[r2SCAN] Ba2YPaO6 (Fm-3m): electronic permittivity = 4.05
[LDA] cubic cesium uranium zirconium oxide Cs2UZrO6 (#225): electronic permittivity = 5.73, lowest optical vibration at Γ = 112 cm⁻¹, highest vibration at Γ, with the longitudinal shift = 757 cm⁻¹, mean frequency of the polar vibrations = 201 cm⁻¹
[r2SCAN] rhombohedral BaSrNBr (#166): electronic permittivity = 4.85
[r2SCAN] orthorhombic sodium titanium arsenide Na2TiAs2 (#72): electronic permittivity = 9.04
[r2SCAN] hexagonal antiperovskite Ba3SbN: electronic permittivity = 9.01
[r2SCAN] monoclinic Sr(ClO2)2 (strontium chlorite) (#12): electronic permittivity = 3.13
[r2SCAN] orthorhombic barium neodymium gallium oxide BaNdGaO4 (#19): electronic permittivity = 4.06, lowest optical vibration at Γ = 65 cm⁻¹, highest vibration at Γ, with the longitudinal shift = 709 cm⁻¹, mean frequency of the polar vibrations = 155 cm⁻¹
[r2SCAN] YVO4 (I41/amd): electronic permittivity = 3.98